Calculated properties

Within r2SCAN shifted to the HSE06 gap, NaAgSe (P4/nmm) is found to have a refractive index at long wavelengths of 2.59, an electronic permittivity of 6.73, a refractive index at 589 nm of 2.71, a birefringence at long wavelengths of 0.005, a birefringence at 589 nm of 0.370 and an onset of direct absorption at 1 per μm of 0.97 eV.